VPd14Zn (P4/mmm)
functional: DFT-r2SCAN
distance to the convex hull: 18 meV/atom
E_coh per atom: 4.14 eV per atom
total density of states (TDOS) at EF: 1.08 per eV per atom
unrenormalized Sommerfeld coefficient γ0: 40.5 mJ/(mol K²)
crystal density: 11.33 g cm⁻³